At the r2SCAN meta-GGA level, CaZn11Ti24O60 in Imm2 shows a ΔEf of -2.84 eV atom⁻¹.
According to HSE06+SOC, CB electrons in lithium hydrogen fluoride in R-3m has a thermopower S with 1e+18 carriers/cm³ at 900 K of -598 μV K⁻¹, a thermopower S with 1e+19 carriers/cm³ at 900 K of -401 μV K⁻¹, a thermopower S with 1e+20 carriers/cm³ at 900 K of -210 μV K⁻¹ and a thermopower S with 1e+21 carriers/cm³ at 900 K of -68 μV K⁻¹.
At the r2SCAN meta-GGA level, SrLa2Zn3 in P4/mmm shows a volume-normalised absorption cross-section of a small spherical particle in water over 400–700 nm of 24 μm²/μm³ and a volume-normalised absorption cross-section of a small spherical particle in water over 700–1350 nm of 5.4 μm²/μm³.
At the PET-MAD-S 1.6 (machine-learned potential) level, an Ir_Cu× center in MgIrCuAl in F-43m (32-atom cell, chemical potentials of the pure elements) shows a defect formation enthalpy ΔHf of -0.97 eV.
According to r²SCAN shifted to the HSE06 gap, Ca2AgTeO6 in P1 has a principal refractive index at 589 nm (axis inclined 28° to c) of 1.98, a refractive index at 589 nm normal to the bc plane of 2.36 and a refractive index for 589 nm light polarised parallel to the b-axis of 3.88.
At the r2SCAN meta-GGA level, Sr3VN3 in Cmcm (at 600 K) shows a frequency at 50% cumulative lattice thermal conductivity of 42 cm^-1 and a frequency at 90% cumulative lattice thermal conductivity of 208 cm^-1.
At the r²SCAN+rVV10 level, Na3Ce2AgSe6 in C2/m shows a mean net atomic charge of Na from Bader analysis of 0.86 e, a mean net atomic charge of Ag from Bader analysis of 0.43 e, a mean net atomic charge of Ce from Bader analysis of 1.86 e and a mean net atomic charge of Se from Bader analysis of -1.12 e.
According to DFT (PBEsol), ScCr2B6 in P6/mmm has an isotropic aggregate VS of 6.553 km/s and a Debye temperature from elastic constants of 1069 K.
At the vdW-DF-cx level, calcium magnesium silicide in P4/nmm shows a total magnetic moment per atom of 0.00 μB/atom.
At the HSE06 hybrid DFT level, F on O's site in γ-TeO2 in P212121 (site 4a at 0.17 0.25 0.22) shows a (+1/−1) level relative to the valence band maximum of 2.85 eV and a (+1/−1) level's depth below the conduction band minimum of 1.40 eV.
At the r2SCAN meta-GGA level, Li2CePN in I4/mcm shows a non-SOC r2SCAN band gap of 0.54 eV.
According to DFT-LDA, W5Mo in P4/mmm has a calculated band gap of 0.00 eV.
According to r²SCAN+D3(BJ), HgGa4P4Se in R3m (-0.75% biaxial strain in the (0001) plane) has an E_strained − E_unstrained of 1.298 meV per atom and an average in-plane normal stress (+ tensile, − compressive) of -1.327 GPa.
According to r2SCAN meta-GGA, crystalline W3VC4 on amorphous Al2O3 (remark: a learned potential made the glass) has a vacuum work function of the separated metal slab of 4.180 eV and an unrelaxed work of separation of 0.970 J/m^2.
According to HSE06 hybrid DFT, a (100)-oriented MoPd3 surface in I4/mmm (3.8 Å thick) (remark: doubtful: it includes the strain energy of another functional's geometry) has a γ_surf of 1.92 J/m^2.
According to r2SCAN meta-GGA, Ga7AlP8 in F-43m (at a temperature of 600 K) has a third- to second-order force ratio F3/F2 in percent at classical thermal displacements of 22 and a four-phonon scattering as a percentage of all scattering of heat-carrying phonons of 18.
At the r2SCAN meta-GGA level, LiAsSe2 in Cc shows a stiffness coefficient c44 of 11.0 GPa, a stiffness coefficient c55 of 19.1 GPa, a stiffness coefficient c66 of 12.5 GPa, a stiffness coefficient c15 of 0.6 GPa, a stiffness coefficient c25 of 0.5 GPa and a stiffness coefficient c35 of -8.4 GPa.
At the r²SCAN+rVV10 level, MnGaAlSe4 in I-4 shows a Se 4p electron count per atom (filled states) of 4.7 and a centre of gravity of the occupied Se 4p states with respect to the top of the valence band of -2.34 eV.
At the r²SCAN+rVV10 level, Ca10Bi3Sb3 in P-62m shows a V/N of 31.2 A^3/atom.
At the r2SCAN meta-GGA level, a (100)-oriented BaCaAg surface in P2_1/c (terminated by Ca over Ag) shows a γ_surf of 0.50 J/m^2.
At the BLYP level, the (110) surface of HfPd2Au in P4/mmm (9.7 Å film) shows a density of electronic states g(E) within roughly 0.2 eV on either side of the Fermi level of 0.440 states/eV per atom.
According to r2SCAN meta-GGA, V3Cr2Ni in P4/mmm has a modulus of elasticity in shear of 69.7 GPa, a Young's modulus of 181 GPa, a Poisson coefficient of 0.30, a crystallographic density Dx of 6.97 g/cm³, a bulk modulus B of 149 GPa and an AU of 0.24.
According to r2SCAN meta-GGA, spinel cadmium thiochromite has a ηQ(S) of 0.00, a S NQCC (absolute value) of 3.60 MHz and a S NQR frequency ν_NQR (highest line) of 1.80 MHz.
According to r2SCAN meta-GGA, LiZrCoGe in F-43m has a hull distance of 30 meV per atom, an energy of cohesion of 4.47 eV atom⁻¹ and a crystallographic density Dx of 7.03 g/cm³.
At the r²SCAN+SOC level, CdO in R3m (remark: The undoped crystal's own electrons and holes change the coefficient by 10 μV/K or more up to 10¹⁹ per cm³ at 300 K, up to 10²⁰ at 600 K and up to 10²⁰ at 900 K, and the second set's often at heavier doping and lower temperature too. Those values, of which some even have their sign reversed, hang on the gap, and on giving electrons and holes the same relaxation time. r2SCAN usually makes a gap too narrow. HSE06 gives these bands a gap of 1.05 eV) shows a 300 K thermoelectric power (TEP) without doping of -159 μV K⁻¹, a 600 K thermoelectric power (TEP) without doping of -111 μV K⁻¹ and a 900 K thermoelectric power (TEP) without doping of -97 μV K⁻¹.
At the r²SCAN+rVV10 level, Fr2PtCl6 in Fm-3m shows a calculated band gap of 2.24 eV.
According to r2SCAN meta-GGA, silicon(IV) oxide in C222 has a Fröhlich coupling constant α for electrons of 2.04, an electron polaron binding energy Ep of 206 meV, a polaron mass for electrons of 0.93 m0 and an average ħω_LO of 98 meV.
According to r2SCAN meta-GGA, SrTeO3 in P21/c has an EFG Vzz (Sr) of -5.28 ×10²¹ V/m², a ηQ(Sr) of 0.22, a Sr NQCC (absolute value) of 38.9 MHz, a Sr NQR frequency ν_NQR (highest line) of 6.46 MHz, an EFG Vzz (Te) of -44.3 ×10²¹ V/m² and a ηQ(Te) of 0.10.
At the r²SCAN+U level, the (10-11) surface of NiPdF6 in R-3 (ending in half a plane of Ni over F) shows an energy of filled surface states above the top of the valence band of 0.81 eV and an isotropic surface stress f (tensile positive) of -1.3 N/m.
According to r2SCAN meta-GGA, Pt2Cu3 in C2/m has a Pt 5d partial density of states at the Fermi level per eV per Pt atom of 0.67 and a Cu 3d partial density of states at the Fermi level per eV per Cu atom of 0.18.
According to MACE-MPA-0 (machine-learned potential), Ti2MoSb in P4/mmm has a ΔEf of -0.30 eV atom⁻¹.
At the r2SCAN meta-GGA level, Sr4Pd2Al3 in C2/m shows a volume-normalised absorption cross-section of a small spherical particle in water over 400–700 nm of 37 μm²/μm³ and a volume-normalised absorption cross-section of a small spherical particle in water over 700–1350 nm of 5.7 μm²/μm³.